DFT results

[r²SCAN] Sr₃Sc₃Sb₄ (P4/m): net magnetic moment μ = 0.01 μ_B/atom
[HSE] CoNi₃Mn₂ (P3m1): net magnetic moment μ = 2.21 μ_B/atom
[r²SCAN] Ta₃VMo (C2/m): net magnetic moment μ = 0.00 μ_B/atom
[r²SCAN] ordered Hg₀.₅Cd₀.₅Ge₀.₅Si₀.₅P₂ (I4̄): net magnetic moment μ = 0.00 μ_B/atom
[r²SCAN] Tl₅Hg₂Te₅ (C2/m): net magnetic moment μ = 0.00 μ_B/atom
[PBE+U] Mn2O3 (Pbca): net magnetic moment μ = 1.60 μ_B/atom
[r²SCAN] Sc2MgMn (P4/mmm): net magnetic moment μ = 0.70 μ_B/atom
[r²SCAN] RuCo2NiAl4 (P4/mmm), +2.4% biaxial strain in the (100) plane: net magnetic moment μ = 0.12 μ_B/atom
[r²SCAN] ScCoNiGe2 (I-4m2), (100) surface, 5.7 Å film: net magnetic moment μ = 0.07 μ_B/atom
[optB86b-vdW+SOC] MoRu (Pm3̄m): net magnetic moment μ = 0.21 μ_B/atom
[r²SCAN] La₂NiN₂ (I4/mmm): net magnetic moment μ = 0.00 μ_B/atom
[rev-vdW-DF2] CsAuSe (Cmcm): net magnetic moment μ = 0.00 μ_B/atom
[r²SCAN] LiV₃O₈ (lithium trivanadate) (P2₁/m): net magnetic moment μ = 0.00 μ_B/atom
[HSE06+D3] BaAl₂Te₄ (Cccm): net magnetic moment μ = 0.00 μ_B/atom
[r2SCAN+U] La₂MnTiO₆ (P2₁/c): net magnetic moment μ = 0.00 μ_B/atom
[r²SCAN] ZrNi₄As₂ (P4₂/mnm) (remark: the magnetic order is undecided): net magnetic moment μ = 0.08 μ_B/atom
[r²SCAN] LiNb₁₀O₁₈ (P2₁/c): net magnetic moment μ = 0.00 μ_B/atom
[v2-sregTM] Nb2V2CrMoAl2 (Pm), 1 + 1 superlattice: net magnetic moment μ = 0.22 μ_B/atom
[r2SCAN+U+rVV10] PbInCrCl6 (P312): net magnetic moment μ = 0.00 μ_B/atom
[r2SCAN+rVV10] Ba₆AuSe₂I₃ (C2/m): net magnetic moment μ = 0.00 μ_B/atom
[HSEsol] Er₂ScInO (P4/mmm): net magnetic moment μ = 1.23 μ_B/atom
[r²SCAN] CrPt₈Cu₂ (C2/m): net magnetic moment μ = 0.00 μ_B/atom
[r²SCAN] Mn₅Pd₁₀In₄Sb (R3̄m): net magnetic moment μ = 1.11 μ_B/atom
[r2SCAN+rVV10] Cs₂KUS₄ (P2/m): net magnetic moment μ = 0.00 μ_B/atom